DFT results

W2Mo2Si5Ge3 in I4mm by rMS-RPBEl → density of states within about 0.4 eV of the Fermi level 0.155 states/eV per atom, energy of mixing from WMoGe4 and WMoSi4 in the P4/mmm structure 19.17 meV/atom
Sc₄IrAl₃ in Pmmm, neutral scandium on the iridium site (Sc(Ir)), cell size N_atoms = 32 by HISS → density of states within about 0.4 eV of the Fermi level 0.336 states/eV per atom
VGa₁₂ in Im-3 by PBEsol → density of states within about 0.4 eV of the Fermi level 0.468 states/eV per atom, spin polarisation near the Fermi level -4.43 %, largest spin moment on one atom 0.452 μB
Ir₂Ni in I4/mmm, cobalt-on-nickel substitution (Co(Ni)), 1 of 9 replaced by SOGGA → density of states within about 0.4 eV of the Fermi level 1.261 states/eV per atom, spin polarisation near the Fermi level -3.17 %, net spin moment of the cell 2.175 μB, largest spin moment on one atom 1.368 μB
CaMo2Ge2C in P4/mmm, neutral Mo vacancy, 24-atom cell by PBEsol → density of states within about 0.4 eV of the Fermi level 0.541 states/eV per atom
WZn₆ in Fm-3m by PBEsol (remark: doubtful) → density of states within about 0.4 eV of the Fermi level 0.555 states/eV per atom
HfPd₅ in P2/m by r²SCAN → density of states within about 0.4 eV of the Fermi level 0.472 states/eV per atom, highest zone-centre vibration of the computed cell 212.7 cm⁻¹
SrCdCu₄O₆ in Pmm2, (001) biaxial strain, ε_∥ = +3.6%, ε_⊥ = 0 by rMS-RPBEl → density of states within about 0.4 eV of the Fermi level 0.310 states/eV per atom
GeSi5C5Sn in P3m1 by GFN1-xTB (tight binding) → density of states within about 0.4 eV of the Fermi level 0.080 states/eV per atom
Be₁₂Au in I4/mmm, silver-on-gold substitution (Ag(Au)), 1 of 4 replaced by AM05 → density of states within about 0.4 eV of the Fermi level 0.245 states/eV per atom
Hf₃Ta₂TiN₆ in P3m1 by r²SCAN → density of states within about 0.4 eV of the Fermi level 0.256 states/eV per atom
ZrCu₆Ga₆ in C2/m, neutral copper on the gallium site (Cu(Ga)) (site 3 of 3), cell size N_atoms = 26 by r2SCAN+SOC → density of states within about 0.4 eV of the Fermi level 0.277 states/eV per atom
GdLaO₂ in C2/m by r²SCAN → density of states within about 0.4 eV of the Fermi level 0.331 states/eV per atom, spin polarisation near the Fermi level 3.91 %, largest spin moment on one atom 6.925 μB
AgAl₆ in R-3m, neutral aluminum interstitial (Alᵢ), cell size N_atoms = 28 by r2SCAN+D3(BJ) → density of states within about 0.4 eV of the Fermi level 0.315 states/eV per atom
Sc₅Ge₃ in P6₃/mcm by PBEsol → density of states within about 0.4 eV of the Fermi level 0.668 states/eV per atom
WMoSn in I4/mmm by r2SCAN+rVV10 → density of states within about 0.4 eV of the Fermi level 0.350 states/eV per atom